{"formula": "monoclinic Ca₂Pt₂Al(20-1)", "sg": "C2/c", "xc": "learned potential, on a structure that it relaxed and DFT didn't", "ML-potential ΔE_ads(CO) on the ML-relaxed, not DFT-relaxed, structure [eV]": -1.37}